DFT results

| Crystal | Space group | measured | Theory | Remark | Result |
|---|---|---|---|---|---|
| cubic Gd₄Si₃O₁₂ | I4̄3d, No. 220 | - | HSE06 hybrid DFT | the magnetic order is undecided | largest atomic moment 6.86 μB; magnetisation 0.32 T; lead of parallel spins over the best other order 0.0 meV per magnetic atom |
| orthorhombic CoGaSn | Pnma, No. 62 | - | r2SCAN meta-GGA | - | largest atomic moment 0.68 μB; magnetisation 0.00 T; size of the spin polarisation at Fermi level 0.00 %; lead of parallel spins over the best other order -5 meV per magnetic atom |
| kagome FeSn | - | ordered moment 1.5 μB (hexagonal, for Fe, neutron diffraction) | r2SCAN meta-GGA | - | largest atomic moment 2.60 μB; magnetisation 0.76 T; size of the spin polarisation at Fermi level 8 %; lead of parallel spins over the best other order 13 meV per magnetic atom |
| orthorhombic SrMnSnS₄ | Fdd2, No. 43 | - | r2SCAN+rVV10 | - | largest atomic moment 4.18 μB; magnetisation 0.00 T; lead of parallel spins over the best other order -12 meV per magnetic atom |
| triclinic Li₂MgFeSi₅O₁₃ | P1̄, No. 2 | - | r2SCAN meta-GGA | the magnetic order is undecided | largest atomic moment 3.27 μB; magnetisation 0.00 T; lead of parallel spins over the best other order 0.0 meV per magnetic atom |
| orthorhombic MnSc₂Se₂S₂ | Imma, No. 74 | - | r2SCAN meta-GGA | - | largest atomic moment 4.22 μB; magnetisation 0.00 T; lead of parallel spins over the best other order -6 meV per magnetic atom |
| Sc2MnAlBi | P21 | - | r2SCAN+rVV10 | - | largest atomic moment 3.68 μB; magnetisation 0.00 T; size of the spin polarisation at Fermi level 0.00 %; lead of parallel spins over the best other order -137 meV per magnetic atom |
| monoclinic Nb₂VSe₆S₃ | P2₁/m, No. 11 | - | r2SCAN+D4 | the magnetic order is undecided | largest atomic moment 1.03 μB; magnetisation 0.00 T; size of the spin polarisation at Fermi level 0.00 %; lead of parallel spins over the best other order -3 meV per magnetic atom |
| Fe5Ir3 | R-3m | - | r2SCAN+rVV10 | the magnetic order is undecided | largest atomic moment 3.12 μB; magnetisation 1.80 T; size of the spin polarisation at Fermi level 31 %; lead of parallel spins over the best other order 3 meV per magnetic atom |
| triclinic CeTi₁₄Sn₄TcO₄₀ | P1, No. 1 | - | r2SCAN meta-GGA | - | largest atomic moment 1.67 μB; lead of parallel spins over the best other order -5 meV per magnetic atom |
| tetragonal Ni₄Pd₅Cu | P4/mmm, No. 123 | - | r2SCAN meta-GGA | the magnetic order is undecided | largest atomic moment 0.93 μB; magnetisation 0.37 T; size of the spin polarisation at Fermi level 48 %; lead of parallel spins over the best other order 1 meV per magnetic atom |
| tetragonal FeNi | I4₁/amd, No. 141 | Fe0.5Ni0.5 (alloy, Fm-3m): ordered moment 2.54 μB (single crystal, for Fe, 300 K, disordered, neutron scattering); FeNi (Fm-3m): saturation magnetisation 1.6 T (300 K, saturation flux density, quasi-static) | r2SCAN meta-GGA | - | largest atomic moment 3.03 μB; magnetisation 1.90 T; size of the spin polarisation at Fermi level 68 %; lead of parallel spins over the best other order 107 meV per magnetic atom |
| triclinic Nb₃V₇O₂₀ | P1, No. 1 | - | r2SCAN meta-GGA | the magnetic order is undecided | largest atomic moment 1.33 μB; magnetisation 0.37 T; size of the spin polarisation at Fermi level 100 %; lead of parallel spins over the best other order 3 meV per magnetic atom |
| rhombohedral KBa₂SrTi₂Ta₂O₁₂ | R3̄m, No. 166 | - | r2SCAN meta-GGA | - | largest atomic moment 0.26 μB; magnetisation 0.00 T; size of the spin polarisation at Fermi level 0.00 %; lead of parallel spins over the best other order -8 meV per magnetic atom |
| triclinic Mn₇V₅O₁₆ | P1̄, No. 2 | - | r2SCAN+U | the magnetic order is undecided | largest atomic moment 4.16 μB; magnetisation 0.26 T; lead of parallel spins over the best other order -12 meV per magnetic atom |
| monoclinic Cs₄RhO₅ | P2₁/m, No. 11 | - | r2SCAN meta-GGA | - | largest atomic moment 0.35 μB; magnetisation 0.05 T |
| tetragonal PrCoB | P4/nmm, No. 129 | - | r2SCAN+rVV10 | 4f moments left out; the magnetic order is undecided | largest atomic moment 0.06 μB; magnetisation 0.07 T; size of the spin polarisation at Fermi level 5 % |
| rhombohedral IrAg | R3̄m, No. 166 | - | r2SCAN meta-GGA | - | largest atomic moment 0.51 μB; magnetisation 0.20 T; size of the spin polarisation at Fermi level 44 %; lead of parallel spins over the best other order 13 meV per magnetic atom |
| rhombohedral Rb₃Pd₄F₁₂ | R3̄m, No. 166 | - | r2SCAN meta-GGA | - | largest atomic moment 1.16 μB; magnetisation 0.02 T; size of the spin polarisation at Fermi level 55 % |
| Pb12Ti11MoO35F | P4mm | - | r2SCAN meta-GGA | - | largest atomic moment 1.44 μB; magnetisation 0.00 T; lead of parallel spins over the best other order -9 meV per magnetic atom |
| triclinic Au₃Cr₁₁O₁₈ | P1̄, No. 2 | - | r2SCAN+U | - | largest atomic moment 2.44 μB; magnetisation 0.00 T; lead of parallel spins over the best other order -54 meV per magnetic atom |
| trigonal Mn₈H₅ | P3̄m1, No. 164 | - | r2SCAN meta-GGA | - | largest atomic moment 3.14 μB; magnetisation 0.00 T; size of the spin polarisation at Fermi level 0.00 %; lead of parallel spins over the best other order -56 meV per magnetic atom |
| monoclinic CrNiSi₂ | P2₁, No. 4 | - | r2SCAN meta-GGA | - | largest atomic moment 1.62 μB; magnetisation 0.44 T; size of the spin polarisation at Fermi level 10 %; lead of parallel spins over the best other order 18 meV per magnetic atom |
| monoclinic KLaReTcO₆ | C2/m, No. 12 | - | HSE06 hybrid DFT | - | largest atomic moment 1.45 μB; magnetisation 0.00 T; lead of parallel spins over the best other order -399 meV per magnetic atom |
| gadolinium gallium garnet (Gd₃Ga₅O₁₂) | - | - | r2SCAN meta-GGA | the magnetic order is undecided | largest atomic moment 6.88 μB; magnetisation 0.00 T; lead of parallel spins over the best other order -1 meV per magnetic atom |
| orthorhombic YMgCo₂ | Pmma, No. 51 | - | r2SCAN meta-GGA | - | largest atomic moment 1.88 μB; magnetisation 0.51 T; size of the spin polarisation at Fermi level 21 %; lead of parallel spins over the best other order 6 meV per magnetic atom |
| tetragonal Co₉Si₄B₂ | I4̄2m, No. 121 | - | r2SCAN meta-GGA | - | largest atomic moment 0.85 μB; magnetisation 0.498 T; size of the spin polarisation at Fermi level 17 %; lead of parallel spins over the best other order 44 meV per magnetic atom |
| monoclinic Y₂AgNiO₅ | P2₁/c, No. 14 | - | r2SCAN+U | the magnetic order is undecided | largest atomic moment 1.04 μB; magnetisation 0.09 T; lead of parallel spins over the best other order 0.0 meV per magnetic atom |
| monoclinic Rb₄Ho₄TcGe | P2₁/m, No. 11 | - | r2SCAN meta-GGA | 4f moments left out; the magnetic order is undecided | largest atomic moment 0.10 μB; magnetisation 0.01 T; size of the spin polarisation at Fermi level 9 % |
| rhombohedral LiCa₃RuO₆ | R3̄c, No. 167 | - | r2SCAN meta-GGA | - | largest atomic moment 1.54 μB; magnetisation 0.00 T; lead of parallel spins over the best other order -38 meV per magnetic atom |
| trigonal TiF₂ | P3̄1m, No. 162 | - | r2SCAN+U | the magnetic order is undecided | largest atomic moment 1.44 μB; magnetisation 0.20 T; lead of parallel spins over the best other order -26.5 meV per magnetic atom |
| triclinic SmAg₇Mn₇ScF₄₈ | P1, No. 1 | - | r2SCAN meta-GGA | 4f moments left out | largest atomic moment 2.38 μB; magnetisation 0.19 T; lead of parallel spins over the best other order -20 meV per magnetic atom |